First-principles data

When zirconium boride (ZrB) (Pnma) is calculated with DFT (r2SCAN), the energy above the convex hull is 60 meV/atom, the cohesive energy is 6.68 eV atom⁻¹, the density of states at the Fermi level is 0.58 per eV per atom, the band value of the electronic specific heat coefficient is 2.74 mJ/(mol K²) and the volumetric mass density is 6.23 g/cc. Experimentally, ZrB (cubic, Fm-3m) has a density of 6.7 g/cm³ (theoretical density).